Computed values

1T-niobium diselenide (NbSe2) (P$\bar{3}$m1, no. 164) by PBEsol+DMFT → Sommerfeld coefficient γ 4.731 mJ/(mol K²); vs measured: NbSe2 (2H, P63/mmc): Sommerfeld coefficient 18.51 mJ/(mol K²)
TiCu$_4$ (Pnma, no. 62) by PBEsol+DMFT → Sommerfeld coefficient γ 6.120 mJ/(mol K²)
BaNbAuAs$_2$ (I$\bar{4}$m2, no. 119) by PBEsol+DMFT → Sommerfeld coefficient γ 14.495 mJ/(mol K²)
CrIr (P4/mmm, no. 123) by PBEsol+DMFT → Sommerfeld coefficient γ 6.222 mJ/(mol K²)
Ti$_2$ReSSe$_5$ (Cm, no. 8), lattice fixed to that of Mo$_2$ReSSe$_5$ by PBEsol+DMFT → Sommerfeld coefficient γ 19.125 mJ/(mol K²)
ZrNi$_2$Si$_2$ (I4/mmm, no. 139), (001) in-plane biaxial strain of +1.2% by PBEsol+DMFT → Sommerfeld coefficient γ 6.280 mJ/(mol K²)
SrTaNiAs2 (F222) by PBEsol+DMFT → Sommerfeld coefficient γ 10.745 mJ/(mol K²)
ScNbCo2 (P4/mmm), (110) surface, 8.6 Å film by PBEsol+DMFT → Sommerfeld coefficient γ 10.036 mJ/(mol K²)
Ba$_3$Ni (Cmmm, no. 65) by PBEsol+DMFT → Sommerfeld coefficient γ 8.472 mJ/(mol K²)
Ta$_2$Nb$_7$(0 1 0) (C2/m, no. 12), d$_{slab}$ = 4.6 Å by PBEsol+DMFT → Sommerfeld coefficient γ 30.933 mJ/(mol K²)
VGeP (P4/nmm, no. 129) by PBEsol+DMFT → Sommerfeld coefficient γ 3.051 mJ/(mol K²)
ZrMoSi(0 0 1) (Pnma, no. 62), d$_{slab}$ = 4.1 Å by PBEsol+DMFT → Sommerfeld coefficient γ 8.814 mJ/(mol K²)
TiC (P63/mmc) by PBEsol+DMFT → Sommerfeld coefficient γ 1.376 mJ/(mol K²); vs measured: TiC (B1 (NaCl type), Fm-3m): Sommerfeld coefficient 0.51 mJ/(mol K²)
IrNiGe$_2$Si$_2$ (R$\bar{3}$m, no. 166) by PBEsol+DMFT → Sommerfeld coefficient γ 5.190 mJ/(mol K²)
1T-NbTe2 (P-3m1), -1.5% uniaxial strain along [1-100] by PBEsol+DMFT → Sommerfeld coefficient γ 5.589 mJ/(mol K²); vs measured: unstrained NbTe2 (C2/m): Sommerfeld coefficient 3 mJ/(mol K²)
Ir$_2$NiO$_6$ (P4$_2$/mnm, no. 136) by PBEsol+DMFT → Sommerfeld coefficient γ 23.175 mJ/(mol K²)
Rh$_2$CoPtAl$_4$ (R$\bar{3}$m, no. 166), (0001) in-plane biaxial strain of -1% by PBEsol+DMFT → Sommerfeld coefficient γ 27.896 mJ/(mol K²)
PrNi5 (P6/mmm) by PBEsol+DMFT → Sommerfeld coefficient γ 34.218 mJ/(mol K²); vs measured: Sommerfeld coefficient 37.02 mJ/(mol K²) (calorimetry)
Z phase (NbCrN), (100) in-plane biaxial strain of +1.6% by PBEsol+DMFT → Sommerfeld coefficient γ 3.078 mJ/(mol K²)
Ni2Se3 (R-3c) by PBEsol+DMFT → Sommerfeld coefficient γ 8.120 mJ/(mol K²)
RhAuIn$_4$ (P4/mmm, no. 123) by PBEsol+DMFT → Sommerfeld coefficient γ 6.726 mJ/(mol K²)
Zr2Fe2In (P4/mbm) by PBEsol+DMFT → Sommerfeld coefficient γ 29.100 mJ/(mol K²)
Ca$_2$IrNi$_3$P$_4$ (P$\bar{4}$m2, no. 115) by PBEsol+DMFT → Sommerfeld coefficient γ 16.53 mJ/(mol K²)
Rh$_4$Ni$_3$Ge (I4/mmm, no. 139) by PBEsol+DMFT → Sommerfeld coefficient γ 40.712 mJ/(mol K²)